Simulation summary

formula	space group	experiment	functional	remark	enthalpy of formation [eV/atom]
monoclinic AgPtO2	P2/m	-	DFT (r2SCAN)	-	-0.46
monoclinic BaS6	C2/c	-	MACE-MPA-0 (machine-learned potential)	-	-0.52
monoclinic Li2TbSbSe4	P2/m	-	DFT (r2SCAN)	-	-1.33
hexagonal Pm3Au5	P-62m	-	DFT (r2SCAN)	-	-0.86
tetragonal Ta4RuAu	P4/mmm	-	DFT (r2SCAN)	-	-0.09
trigonal NdSiBr	P-3m1	-	hybrid DFT (HSE06)	-	-1.39
trigonal PbMg2SeTe2	P3m1	-	DFT (r2SCAN)	-	-0.86
rhombohedral Pb2Sn2CdS5	R3m	-	BEEF-vdW	doubtful: it includes the strain energy of another functional's geometry	-0.53
orthorhombic Cs4Ca4AsPSb2	Aem2	-	PET-OMat-S+D3(BJ) (machine-learned potential)	-	-0.84
trigonal Ti3Nb3C4	P3m1	-	PET-OMat-S (machine-learned potential)	-	-0.57
orthorhombic CaC2O4	Pmna	CaC2O4 (phase not stated): formation enthalpy = -1360.6 kJ/mol (single crystal, 298 K)	DFT (r2SCAN)	-	-1.96
TaVB3	Cmcm	-	DFT (r2SCAN)	-	-0.81
antiperovskite Co3InN	-	-	DFT (LDA)	doubtful: it includes the strain energy of another functional's geometry	-0.22
tetragonal TiNi9Ga2	P4/mmm	-	DFT (r2SCAN)	-	-0.35
Sc3HfCu2	P4mm	-	DFT (r2SCAN)	-	-0.10
tetragonal ordered Hf0.75Zr0.25N	P4/mmm	-	hybrid DFT (HSE06)	-	-1.78
cubic TiIrGe	F-43m	-	DFT (LDA)	-	-0.62
YAg3	I4/mmm	-	DFT (r2SCAN)	-	-0.21
monoclinic AgSn	P21/m	-	DFT-PBEsol	-	-0.01
monoclinic Ba2ZnF8	C2/m	-	DFT (r2SCAN)	-	-2.96
monoclinic C4H16ClI5N8S4	P21/c	-	r2SCAN+rVV10	-	-0.27
tetragonal AlTiNbO6	P42nm	-	DFT (r2SCAN)	-	-3.13
Mg2Ag3In	P-3m1	-	vdW-DF-cx	doubtful: it includes the strain energy of another functional's geometry	-0.20
SrHfP2O8	P-3m1	-	WC	doubtful: it includes the strain energy of another functional's geometry	-2.83
cubic VRuAs	F-43m	-	PET-OMAD-S (machine-learned potential)	-	-0.33
spinel HgAl2Se4	-	-	DFT (r2SCAN)	-	-0.77
MgCd2Zn2O5	C2221	-	DFT-PBEsol	-	-1.52
monoclinic Pd2Zn13	C2/m	-	DFT (r2SCAN)	-	-0.16
monoclinic PdOsSbTe3	P21	-	DFT (r2SCAN)	-	-0.21
cubic Ta3Cu2N	P4132	-	DFT (r2SCAN)	-	-0.48
orthorhombic La5PdGe2	Pbam	-	DFT (r2SCAN)	-	-0.77
TaIrZn	Imm2	-	r2SCAN+rVV10	doubtful: it includes the strain energy of another functional's geometry	-0.38